DFT results

At the r2SCAN level, Ge₂O₃F₂ (P1̄) (300 K) shows a lattice thermal conductivity of 8.6 W m⁻¹ K⁻¹, an isotopically pure κph of 8.6 W m⁻¹ K⁻¹, a phonon thermal conductivity for a grain size of 100 nm of 6.0 W m⁻¹ K⁻¹, a lattice heat diffusivity of 2.8 mm²/s, an isochoric heat capacity Cv of 3.08 MJ/(m³ K) and a mode-heat-capacity-weighted average anharmonic linewidth as a percentage of frequency of 1.6.
At the r2SCAN+SOC level, Cu₂ZnGeTe₃S (Cm) (remark: The undoped crystal's own electrons and holes change the coefficient by 10 μV/K or more up to 10¹⁹ per cm³ at 300 K, up to 10²⁰ at 600 K and up to 10²⁰ at 900 K, and the second set's often at heavier doping and lower temperature too. Those values, of which some even have their sign reversed, hang on the overlap, and on giving electrons and holes the same relaxation time. r2SCAN can close a real gap. HSE06 gives these bands a gap of 0.41 eV) shows a thermoelectric power of the undoped crystal at 300 K with density-of-states scattering of -56 μV/K, a thermoelectric power of the undoped crystal at 600 K with density-of-states scattering of -56 μV/K and a thermoelectric power of the undoped crystal at 900 K with density-of-states scattering of -50 μV/K.